| Crystal | Space group | Method | Refractive index at 589 nm (along a) | Refractive index at 589 nm (along b) | Refractive index at 589 nm (along c) |
|---|---|---|---|---|---|
| KLiI2 | Cmcm | r²SCAN+rVV10 shifted to the HSE06 gap | 1.83 | 1.84 | 1.83 |